| Crystal | Symmetry | Theory | Result |
|---|---|---|---|
| VOF | P42/m | r2SCAN+U | unit cell volume (12 atoms) 130.9 Å³ |
| orthorhombic MgWO4·H2O | Pnma, No. 62 | r2SCAN | unit-cell volume (36 atoms) 423.4 Å³ |
| orthorhombic potassium lithium bismuth antimonide K4Li2BiSb | Pmma, No. 51 | HSE06+D3 | volume of the unit cell 532.2 Å³; number of formula units Z 2 |
| cubic intermetallic VCr2 | Fd-3m, No. 227 | WC | cell volume V (Z = 8) 293.4 Å³ |
| cubic intermetallic Y2CuGa | Fm-3m, No. 225 | MS0 | cell volume 351.8 Å³; number of formula units Z 4; volume per atom 21.98 Å³ |
| cubic cesium titanium fluoride Cs2TiF6 | Fm-3m, No. 225 | HSE06 | conventional cell volume 767.5 Å³; number of formula units Z 4 |
| monoclinic rubidium lead vanadium oxide RbPbVO4 | P21/m, No. 11 | r2SCAN | unit cell volume 274.1 Å³; number of atoms in the cell 14 |
| monoclinic Mn2SeTe | Cm, No. 8 | r2SCAN | conventional cell volume 224.0 Å³; number of formula units Z 2; volume per atom 28.01 Å³ |
| rhombohedral intermetallic AgCu8 | R-3, No. 148 | r2SCAN | unit cell volume (hexagonal axes) 328.5 Å³; number of formula units Z 3 |
| Zr2Bi | I4/mmm | r2SCAN+rVV10 | unit cell volume (12 atoms) 283.0 Å³ |
| NiCu3 | C2/m | EAM (force field) | unit cell volume 93.53 Å³; number of atoms in the cell 8 |
| tetragonal platinum silicide Pt2Si | I4/mmm, No. 139 | LAK | volume of the conventional unit cell 95.17 Å³; number of formula units Z 2 |
| BeF2 | I-43m | r2SCAN | unit cell volume (Z = 12) 576.4 Å³; volume per atom 16.01 Å³ |
| InAlAsSb | Pmm2 | PET-OMat-S (machine-learned potential) | volume of the conventional unit cell 118.7 Å³; number of formula units Z 1 |
| In2PAs | R3m | PBE+D3(BJ) | unit cell volume (hexagonal axes) 324.8 Å³; number of formula units Z 3 |
| MgHg4S5 | I-4 | r2SCAN | unit cell volume 507.2 Å³; number of atoms in the cell 20; volume per atom 25.36 Å³ |